Within HSE03, Re2CoSi (F-43m) (remark: another spin order may be lower) is found to have a total magnetic moment per formula unit of 2.16 μB.